First-principles data

Task: estimate the r2SCAN result for chalcopyrite CuAlSe2.
Answer: dimensionless Fröhlich hole–LO-phonon coupling strength 0.49 and Fröhlich α for electrons 0.22

Q: What does r2SCAN give for wurtzite BP?
A: The dimensionless Fröhlich hole–LO-phonon coupling strength is 0.0090 and the Fröhlich α for electrons is 0.0085.

Q: What does r2SCAN give for monoclinic Y2O3 in C2/m?
A: The dimensionless Fröhlich hole–LO-phonon coupling strength is 4.9 and the Fröhlich α for electrons is 3.2.

Task: estimate the r2SCAN result for orthorhombic ZnScRhO4 in Imma.
Answer: dimensionless Fröhlich hole–LO-phonon coupling strength 2.3 and Fröhlich α for electrons 1.3

Q: What does r2SCAN give for orthorhombic ordered Ga0.2Al0.8P in Imm2?
A: The dimensionless Fröhlich hole–LO-phonon coupling strength is 0.38 and the Fröhlich α for electrons is 0.26.

Q: What does r2SCAN give for orthorhombic Na3AlP2 in Ibam?
A: The dimensionless Fröhlich hole–LO-phonon coupling strength is 3.6 and the Fröhlich α for electrons is 1.7.